Simulation summary

We ran r²SCAN+rVV10 on FeI4Li (P2/m, #10) and found that its cell volume per atom is 32.1 Å^3/atom. When K3Ac3ZrS8 (R-3m) is calculated with r²SCAN+rVV10, the effective mass of electrons in the (001) plane is 0.60 m₀ and the electron effective mass along c is 2.4 m₀. We ran HSE on Ba2Ga6O11 (Pnnm, #58) and found that its clamped-ion dielectric permittivity ε(∞) is 3.31, its RI is 1.82, its Δn is 0.009, its R (below Eg) is 0.085 and its electronic polarisability is 26.8 Å³ per formula unit. When cubic quadruple perovskite CdMn7O12 is calculated with r²SCAN+U, harmonic, the lowest ω_opt(Γ) (r2SCAN+U, < 0 if imaginary) is 71 cm-1, the highest Γ-point phonon frequency without LO-TO splitting (r2SCAN+U) is 593 cm-1, the wavenumber of the softest cell-doubling mode from r²SCAN+U (negative when imaginary) is 55 cm-1, the frequency of the most unstable phonon mode from r²SCAN+U (negative, or 0 if all modes are stable) is 0 cm-1, the upper limit of the r²SCAN+U phonon spectrum is 593 cm-1 and the ⟨ωph⟩ (r2SCAN+U) is 333 cm-1. When Ba2Cd6Mg (P-3m1, #164) is calculated with r²SCAN, the elastic shear modulus is 10 GPa and the modulus of elasticity is 28 GPa. When MoNd3O7 (P212121, #19) is calculated with r²SCAN+U, the elastic stiffness C11 is 242 GPa, the elastic stiffness C12 is 72.7 GPa, the elastic stiffness C13 is 134 GPa, the elastic stiffness C22 is 139 GPa, the elastic stiffness C23 is 70.0 GPa and the elastic stiffness C33 is 217 GPa. When Mg2Co3Ga (P63/mmc) is calculated with PET-OMat-S (machine-learned potential), the cell volume per atom is 14.0 Å^3/atom. When a (001) slab of CrLaS3 (Pnma, #62) (6.5 Å thick film) is calculated with SevenNet-l3i5 (machine-learned potential), the surface formation energy is 0.71 J m⁻². When Cs2K4Cu2O5 (C2/m) is calculated with r²SCAN, the energy above the convex hull is 22 meV/atom, the E_coh is 3.24 eV per atom and the crystallographic density Dx is 3.91 g/cm³. When MgPt5P (P4/mmm) is calculated with HSE, the lowest ω_opt(Γ) (< 0 if imaginary) is 69.62 cm-1. We ran r²SCAN+rVV10 on a film of cubic thorium(100) on orthorhombic Bi2Al4O9(001) (remark: this method failed a lab check: work of separation) and found that its interfacial work of separation is 3.67 J m⁻². We ran r²SCAN on Rh2Zn (C2/m) and found that its average Bader volume of Rh is 15.0 Å^3 and its average Bader volume of Zn is 10.8 Å^3. When GeSi5 (P3m1, #156) is calculated with GFN1-xTB (tight binding) (remark: without LO-TO splitting), the highest Γ-point phonon frequency is 442 cm-1. When LiPS (P21/m, #11) is calculated with r²SCAN+rVV10 (remark: doubtful: it relaxed to a cell whose proportions differ from the given one's by over 8%), the formation energy per atom is -0.79 eV per atom. When a (001) slab of LaO24Y15 (C2, #5) (YO3 termination above LaY, from the bulk band edges) is calculated with HSE, the valence band maximum below the vacuum level is 5.48 eV. When amorphous Hf oxynitride with 48% N is calculated with r²SCAN+rVV10 (remark: a learned potential made the glass; this method failed its lab check; its conductivities tend to be low), the κAF at 300 K is 0.844 W/m·K and the thermal diffusivity D at T = 300 K is 0.342 mm²/s. We ran r²SCAN+U on BiMgMn2O6 (R3, #146) and found that its cell volume per atom is 10.9 Å^3/atom. We ran GAM on Be2GeSiP4 (I-4) and found that its cell volume per atom is 17.1 Å^3/atom. When AgF12V2 (P-1, #2) is calculated with r²SCAN+rVV10, the in-plane electron mass is 30 m₀, the density of states effective mass for electrons is 16 m₀, the Nc at 300 K is 1.6e+21 cm^-3, the energy separation to the next conduction band of the same spin is 0.90 eV, the opposite-spin CB edge relative to the overall CB minimum is 0.91 eV and the effective mass (holes) is 44 m₀. When electron transport in AgCd2GaTe4 (I-42m, #121) is calculated with HSE06 + spin-orbit coupling, the Seebeck coefficient at 900 K and a carrier concentration of 1e+18 cm⁻³ is -354 uV/K, the Seebeck coefficient at 900 K and a carrier concentration of 1e+19 cm⁻³ is -176 uV/K and the Seebeck coefficient at 900 K and a carrier concentration of 1e+20 cm⁻³ is -85 uV/K. We ran r²SCAN+rVV10 on Cu3As (P63cm) and found that its crystallographic density Dx is 8.38 g/cm³, its formation energy with respect to competing phases is 63 meV/atom, its E_coh is 3.80 eV per atom and its DOS(EF) is 0.20 per eV per atom. Experiment gives Cu3As (hexagonal) a density of 8 g/cm³. We ran r²SCAN on Ge4Np2Tc3 (P21/c, #14) and found that its Ge 4s orbital occupancy per atom is 1.3, its germanium 4s band centre (filled states only, Fermi level at zero) is -9.15 eV, its Ge 4p orbital occupancy per atom is 2.6 and its germanium 4p band centre (filled states only, Fermi level at zero) is -3.38 eV. When Ca2LuS3 (P-3m1) is calculated with r²SCAN, the optical transmission window width above the lowest-energy plasmon is 1.93 eV, the width of the photon-energy range with indefinite permittivity is 0.45 eV, the chroma C* is 38, the L* is 31, the CIE a* is 38 and the b* value is -6. When 2H-CuO2Sc is calculated with DD-r²SCANH, the theoretical energy band gap is 4.10 eV. Experimentally, CuO2Sc (phase not stated) has an optical gap of 3.3 eV.